{"formula": "La2NiAl", "sg": "R3m", "xc": "DFT-r2SCAN", "permittivity at 633 nm (ε1)": -2.3, "permittivity at 633 nm (ε2)": 24}
{"formula": "Cu2GdO4", "sg": "No. 15", "case": "(111) surface plane, top layer O, then O and GdO, from the bulk band edges", "xc": "DFT-HSE06", "surface electron affinity [eV]": 4.35}
{"formula": "Cs3Cm(PO4)2", "sg": "No. 164", "xc": "r2SCAN shifted to the HSE06 gap", "refractive index at long wavelengths": 1.66, "electronic permittivity": 2.74, "refractive index at 589 nm": 1.67, "birefringence at long wavelengths": 0.019, "birefringence at 589 nm": 0.020, "Abbe number": 71}
{"formula": "Hf2RbBr9", "sg": "No. 13", "xc": "r2SCAN+rVV10", "field gradient Vzz (Rb) [×10²¹ V/m²]": 0.82, "field gradient's asymmetry (Rb)": 0.28, "quadrupole coupling size (Rb) [MHz]": 2.66, "highest NQR line (Rb) [MHz]": 1.35, "field gradient Vzz (Hf) [×10²¹ V/m²]": 4.16, "field gradient's asymmetry (Hf)": 0.57}
{"formula": "Ru2O5", "sg": "No. 15", "case": "double counting: following, kelvin: 600", "xc": "r2SCAN+DMFT at 600 K", "magnetic ions' share of the states at the poorer edge of the gap by DMFT, taken as 0 if there is no gap or a wide band sets it [%]": 0.00}
{"formula": "Ti2V10Ga3Sb", "sg": "Pmmm", "xc": "DFT-r2SCAN", "shear modulus [GPa]": 71, "Young's modulus [GPa]": 180}
{"formula": "Ru3Hf2Sb2", "sg": "No. 160", "xc": "r2SCAN + SOC", "remark": "The undoped crystal's own electrons and holes change the coefficient by 10 μV/K or more up to 10¹⁸ per cm³ at 600 K and up to 10¹⁹ at 900 K, and the second set's often at heavier doping and lower temperature too. Those values hang on the gap, and on giving electrons and holes the same relaxation time. HSE06 gives these bands a gap of 1.05 eV", "undoped Seebeck coefficient (a, 600 K) [μV/K]": 486, "undoped Seebeck coefficient (a, 900 K) [μV/K]": 354, "undoped Seebeck coefficient (c, 600 K) [μV/K]": 414, "undoped Seebeck coefficient (c, 900 K) [μV/K]": 290}
{"formula": "amorphous Si4O5N2", "case": "interstitial Ni, mean over sites", "xc": "DFT-r2SCAN", "remark": "the same calculation in HSE06 failed its lab check in oxides; a learned potential made the glass", "transition level above valence band (+2/+1) [eV]": 0.12, "transition level above valence band (+1/0) [eV]": 1.99}
{"formula": "CaSi(BO3)2", "sg": "R-3", "case": "interstitial H", "xc": "r2SCAN with HSE06 band edges", "transition level above valence band (+1/-1) [eV]": 4.32, "transition level below conduction band (+1/-1) [eV]": 3.53}
{"formula": "Al6NP4As", "sg": "P3m1", "xc": "DFT-HSE06", "theoretical smallest direct gap [eV]": 1.004, "hole mass (harmonic mean over directions) [m_e]": 0.364}
{"formula": "Sr2Ba2Sb2O", "sg": "No. 139", "xc": "r2SCAN+rVV10", "shear modulus [GPa]": 27.7, "Young's modulus [GPa]": 68.4, "Poisson ratio": 0.24, "density [g/cm³]": 5.15, "hydrostatic bulk modulus [GPa]": 43.1, "universal anisotropy index": 0.34}
{"formula": "PdY5Te4", "sg": "No. 87", "xc": "r2SCAN+rVV10", "energy of formation [eV per atom]": -1.41}